r2SCAN gives trigonal Al1 C1 Mn1 V1 (space group No. 164) an absorption cross section per particle volume (C_abs/V) for a small sphere immersed in water, 400 to 700 nm of 12 μm²/μm³ and an absorption cross section per particle volume (C_abs/V) for a small sphere immersed in water, 700 to 1350 nm of 5.0 μm²/μm³.
r2SCAN predicts that hexagonal Al6 Rh1 Si2 (space group No. 189) has an absorption cross section per particle volume (C_abs/V) for a small sphere immersed in water, 400 to 700 nm of 6.6 μm²/μm³ and an absorption cross section per particle volume (C_abs/V) for a small sphere immersed in water, 700 to 1350 nm of 3.2 μm²/μm³.
r2SCAN gives ScFeOs (space group Imma) an absorption cross section per particle volume (C_abs/V) for a small sphere immersed in water, 400 to 700 nm of 13 μm²/μm³ and an absorption cross section per particle volume (C_abs/V) for a small sphere immersed in water, 700 to 1350 nm of 3.6 μm²/μm³.
r2SCAN gives Sc2Ir3Al (space group P63/mmc) an absorption cross section per particle volume (C_abs/V) for a small sphere immersed in water, 400 to 700 nm of 13 μm²/μm³ and an absorption cross section per particle volume (C_abs/V) for a small sphere immersed in water, 700 to 1350 nm of 4.6 μm²/μm³.
r2SCAN gives orthorhombic Ag1 Ga4 Ir1 Y2 (space group No. 38) an absorption cross section per particle volume (C_abs/V) for a small sphere immersed in water, 400 to 700 nm of 15 μm²/μm³ and an absorption cross section per particle volume (C_abs/V) for a small sphere immersed in water, 700 to 1350 nm of 5.6 μm²/μm³.
r2SCAN gives orthorhombic Ni2 Si2 Y3 (space group No. 71) an absorption cross section per particle volume (C_abs/V) for a small sphere immersed in water, 400 to 700 nm of 24 μm²/μm³ and an absorption cross section per particle volume (C_abs/V) for a small sphere immersed in water, 700 to 1350 nm of 5.6 μm²/μm³.
r2SCAN predicts that tetragonal Ge2 In1 La2 (space group No. 127) has an absorption cross section per particle volume (C_abs/V) for a small sphere immersed in water, 400 to 700 nm of 14 μm²/μm³ and an absorption cross section per particle volume (C_abs/V) for a small sphere immersed in water, 700 to 1350 nm of 4.3 μm²/μm³.
r2SCAN predicts that orthorhombic Cu1 Pt3 Sr4 (space group No. 25) has an absorption cross section per particle volume (C_abs/V) for a small sphere immersed in water, 400 to 700 nm of 18 μm²/μm³ and an absorption cross section per particle volume (C_abs/V) for a small sphere immersed in water, 700 to 1350 nm of 7.1 μm²/μm³.